Computed values

We ran r2SCAN+rVV10 on monoclinic InGaSe3 in C2/m, No. 12 and found that its unit-cell volume is 528.2 Å³ and its number of atoms in the cell is 20. We ran PBE on rhombohedral NaLiNb2O6 in R3, No. 146 and found that its unit-cell volume (hexagonal axes) is 352.8 Å³ and its number of formula units Z is 3.